With r²SCAN, we obtain for PbSn4Se5 (C2/m, No. 12) ((001) plane strained biaxially by +2.4%) an a of 14.53 Å, a unit-cell parameter b of 4.381 Å, a c lattice constant of 10.31 Å, a mass density of 6.259 g/cm³, a ⟨dNN⟩ of 3.008 Å and a shortest Pb–X distance (X in the first shell) of 3.070 Å.
Calculations on Cs2TeOF4 (Cmcm, No. 63) with r²SCAN yield a total (electronic + ionic) dielectric constant of 7.9.
Calculations on MgAg6Zn5 (Cmmm, No. 65) with r²SCAN yield a heat of formation of -0.06 eV atom⁻¹.
Calculations on monoclinic gallium monotelluride with r2SCAN+rVV10 yield an elastic stiffness C11 of 29.9 GPa, an elastic stiffness C12 of 18.6 GPa, an elastic stiffness C13 of 11.5 GPa, an elastic stiffness C22 of 80.1 GPa, an elastic stiffness C23 of 9.1 GPa and an elastic stiffness C33 of 62.8 GPa.
With r²SCAN, we obtain for Mg2ZrO3 (P-4m2, No. 115) a heat of formation of -2.89 eV atom⁻¹.
With r²SCAN, we obtain for LuInSb2O8 (Cm, No. 8) a mass density of 6.322 g/cm³, a ⟨dNN⟩ of 1.963 Å, an a of 13.26 Å, a unit-cell parameter b of 3.956 Å, a c lattice constant of 6.918 Å and a β (conventional cell) of 106.9 degrees.
Calculations on La2RhIr3As4 (P-4m2, No. 115) with r²SCAN yield a principal EFG component Vzz at the La site of 0.95 ×10²¹ V/m², a (Vxx − Vyy)/Vzz at the La site of 0.70, a magnitude of CQ(La) of 4.74 MHz, a highest nuclear quadrupole resonance frequency of lanthanum of 0.963 MHz, a principal EFG component Vzz at the Rh site of -3.23 ×10²¹ V/m² and a (Vxx − Vyy)/Vzz at the Rh site of 0.00.
With r2SCAN+rVV10, we obtain for Rh2Se (Cmcm, No. 63) an E_exf of 28.7 meV Å⁻², a per-atom exfoliation energy of 70 meV per atom, a monolayer DOS at EF of 0.47 per eV per atom, a monolayer WF of 4.68 eV and a geometric thickness of one layer (without vdW radii) of 4.90 Å.
Calculations on MnP-type palladium monosilicide ((100) plane strained biaxially by -1.2%) with LAK yield a DOS within ~0.2 eV of EF of 0.267 states/eV per atom.
Calculations on Ni3ZnC (Pm-3m) with r²SCAN (remark: has imaginary modes; without LO-TO splitting) yield a highest optical phonon frequency at Γ of 600 1/cm.
Calculations on LaPd4In2Ga (R-3m, No. 166) with r²SCAN yield an average La Bader charge of 1.60 e, an average Pd Bader charge of -0.76 e, an average In Bader charge of 0.45 e and an average Ga Bader charge of 0.53 e.
Calculations on In3Al4P7 (R3m, No. 160) with HSE yield a calculated bandgap of 2.02 eV.
Calculations on monolayer h-BN on NiSi2(110) with r2SCAN+rVV10 with HSE06 band edges yield an electron Schottky barrier of 3.318 eV and a hole Schottky barrier of 2.303 eV.
Calculations on Fe3Cr2Sb(PO4)6 (P1, No. 1) with r2SCAN+U yield an elastic stiffness C44 of 56.7 GPa, an elastic stiffness C55 of 54.1 GPa, an elastic stiffness C66 of 53.4 GPa, an elastic stiffness C14 of -5.0 GPa, an elastic stiffness C15 of -8.3 GPa and an elastic stiffness C16 of -2.5 GPa.
With PET-OMAD-S (machine-learned potential), we obtain for Mo2Zn2C (P63/mmc) a heat of formation of 0.03 eV atom⁻¹.
Calculations on BaSrYBiO6 (F-43m, No. 216) with r²SCAN yield a calculated minimum direct band gap of 2.97 eV and a bandgap calculated with spin–orbit coupling (SOC) of 3.00 eV.
Calculations on the (01-12) facet of InTiN2 (R-3m, No. 166) with GGA-PBEsol yield a WF of 3.66 eV.
With r2SCAN+rVV10, we obtain for CsLaGeI6 (P312, No. 149) a conduction-band effective mass of 1.90 m0.
With r²SCAN, we obtain for Zr2BS (P63/mmc, No. 194) a L* value of 69, a CIE 1976 a* coordinate of 5, a CIE 1976 b* coordinate of 4 and a C* (CIELAB color) of 6.
Calculations on PdCu3Zn4 (P4/mmm, No. 123) with r²SCAN yield an ε2^inter(3 eV) of 6.5 and an ε2^inter(5 eV) of 5.7.
Calculations on BaAgSb(0001) covered by SrMg2N2(0001) with r2SCAN+rVV10 yield an interfacial work of separation of 0.673 J m-2, a shortest interatomic distance across the interface of 2.51 Å and an interface dipole potential step ΔV of 0.879 eV.
Calculations on a neutral sulfur-site vacancy (VS) (site 2 of 3) in a sheet of Bi5SbS3Te6 (30-atom supercell, elemental reference states) with PET-OMat-S+D3(BJ) (machine-learned potential) yield a defect formation enthalpy ΔHf of 1.71 eV.
With MACE-MPA-0 (machine-learned potential), we obtain for Mg3Hf2TiIr3Al3 (Imm2, No. 44) ((001) plane strained biaxially by -0.75%) a volume of 16.1 Å³/atom.
With r²SCAN, we obtain for BaNi2S3 (P41212) a Ba 5p electron count per atom (filled states) of 6.0, a centre of gravity of the occupied Ba 5p states with respect to the top of the valence band of -13.05 eV, a Ni 3d electron count per atom (filled states) of 8.7, a centre of gravity of the occupied Ni 3d states with respect to the top of the valence band of -1.64 eV, a S 3p electron count per atom (filled states) of 4.9 and a centre of gravity of the occupied S 3p states with respect to the top of the valence band of -3.50 eV.
With r2SCAN+rVV10, we obtain for GeNbTe6 (C2/m) an E_exf of 22.4 meV Å⁻², a per-atom exfoliation energy of 97 meV per atom, a monolayer DOS at EF of 0.37 per eV per atom, a monolayer WF of 4.39 eV and a net magnetisation M of the isolated layer of 0.35 μB per formula unit.
Calculations on rhombohedral GeTe(11-20) covered by La2Hf2O7(110), fit 2 with r2SCAN+rVV10 yield an interfacial work of separation of 0.499 J m-2, a shortest interatomic distance across the interface of 1.86 Å and an interface dipole potential step ΔV of -1.43 eV.
Calculations on Ca3Zn2 (Immm, No. 71) with r²SCAN yield a free-carrier plasma frequency of 4.08 eV, a Fermi velocity vF (rms) of 4.87 ×10⁵ m/s, a figure of merit ρ0λ of 16.2 ×10⁻¹⁶ Ω m², a plasma frequency along the direction where it is lowest of 2.26 eV, a max. plasma freq. of 4.96 eV and a resistivity × MFP along the best axis of 11.8 ×10⁻¹⁶ Ω m².
With r2SCAN+rVV10, we obtain for BaZrN2(001) covered by Pd2B(010) a shortest interatomic distance across the interface of 2.00 Å and an interface dipole potential step ΔV of 2.87 eV.
With r2SCAN+rVV10, we obtain for SrCuMnTe3 (P21/m, No. 11) a Cu 3d electron count per atom (filled states) of 9.8, an occupied Cu 3d band center relative to the Fermi level of -2.53 eV, a Mn 3d electron count per atom (filled states) of 5.4, an occupied Mn 3d band center relative to the Fermi level of -3.43 eV, a Te 5s electron count per atom (filled states) of 1.9 and an occupied Te 5s band center relative to the Fermi level of -11.10 eV.
Calculations on CaCr3(P2O7)2 (P21/c, No. 14) with r2SCAN+U yield an average Ca Bader charge of 1.71 e, an average Cr Bader charge of 1.56 e, an average P Bader charge of 3.88 e and an average O Bader charge of -1.56 e.
With GFN1-xTB (tight binding), we obtain for NbWSSe3 (P3m1, No. 156) (external pressure of 8 GPa) (remark: without LO-TO splitting) a highest optical phonon frequency at Γ of 424 1/cm.
Calculations on vanadium on the tungsten site in WSeS (tungsten sulfide selenide) (P-6m2, No. 187) (under growth conditions most conducive to the defect, on the 1a site at (0, 0, 0)) with r2SCAN+rVV10 with HSE06 band edges (remark: further charges may be stable) yield a formation energy in the 0 charge state with the Fermi level at the valence band maximum of 0.43 eV and a formation energy in the -1 charge state with the Fermi level at the valence band maximum of 0.53 eV.